Computed values

When GdScO3 (Pnma) is measured, the density is 6.638 g/cm³ (perovskite, from unit-cell volume). At the r2SCAN meta-GGA level, GdScO3 (space group Pnma) shows an energy above hull (E_hull) of 0.0 meV atom⁻¹, an energy of cohesion of 7.11 eV per atom and a crystallographic density Dx of 6.64 g/cm^3. At the r²SCAN+rVV10 level, TlTaOCl4 (space group C2, #5) shows an energy above hull (E_hull) of 0.0 meV atom⁻¹, an energy of cohesion of 4.55 eV per atom, a crystallographic density Dx of 5.45 g/cm^3 and a DFT+SOC formation energy of -1.841 eV per atom. At the r²SCAN+U level, Fe17O18 (space group P-1, #2) shows an energy above hull (E_hull) of 32 meV atom⁻¹ and a crystallographic density Dx of 5.67 g/cm^3. At the r²SCAN+rVV10 level, MoSeS (space group P-3m1, #164) shows an energy above hull (E_hull) of 16 meV atom⁻¹, an energy of cohesion of 4.78 eV per atom and a crystallographic density Dx of 5.87 g/cm^3. According to r²SCAN+rVV10, Ga2AlAsTe3 (space group Cm, #8) has an energy above hull (E_hull) of 23 meV atom⁻¹, an energy of cohesion of 3.34 eV per atom, a crystallographic density Dx of 5.21 g/cm^3 and a DFT+SOC formation energy of -0.421 eV per atom. According to r²SCAN+rVV10, NaAgNpCl6 (space group P-31c, #163) has an energy above hull (E_hull) of 3 meV atom⁻¹, an energy of cohesion of 3.75 eV per atom, a crystallographic density Dx of 4.11 g/cm^3 and a DFT+SOC formation energy of -1.850 eV per atom. At the r²SCAN+rVV10 level, FrNa2NbS4 (space group I-42m) shows an energy above hull (E_hull) of 29 meV atom⁻¹, a crystallographic density Dx of 3.44 g/cm^3 and a DFT+SOC formation energy of -1.336 eV per atom. According to r2SCAN meta-GGA, GdYO3 (space group Pnma, #62) has an energy above hull (E_hull) of 132 meV atom⁻¹, an energy of cohesion of 7.00 eV per atom and a crystallographic density Dx of 6.69 g/cm^3. At the r²SCAN+rVV10 level, Cs2CuAuBr2Cl4 (space group I4/mmm, #139) shows an energy above hull (E_hull) of 30 meV atom⁻¹, an energy of cohesion of 3.05 eV per atom, a crystallographic density Dx of 4.82 g/cm^3 and a DFT+SOC formation energy of -1.276 eV per atom. At the r²SCAN+rVV10 level, C28H24N8O10Zn (space group P-1) shows an energy above hull (E_hull) of 178 meV atom⁻¹, an energy of cohesion of 5.15 eV per atom and a crystallographic density Dx of 1.79 g/cm^3. According to r2SCAN meta-GGA, RbCrSe2 (space group R3m, #160) has an energy above hull (E_hull) of 0.0 meV atom⁻¹, an energy of cohesion of 3.41 eV per atom and a crystallographic density Dx of 4.93 g/cm^3. According to r²SCAN+U+rVV10, KCoBr2F (space group P21/m) has an energy above hull (E_hull) of 49 meV atom⁻¹ and a crystallographic density Dx of 3.95 g/cm^3.